First-principles data

compound  space group  theory  result
monoclinic Hf$_{2}$N$_{3}$Ti  C2/m, monoclinic  GGA-PBEsol  volume of the conventional unit cell 129.3 Å³; number of atoms in the cell 12; volume per atom 10.78 Å³
monoclinic IOSc  P2$_{1}$/c, monoclinic  r2SCAN+rVV10  volume of the conventional unit cell 271.4 Å³; number of formula units Z 4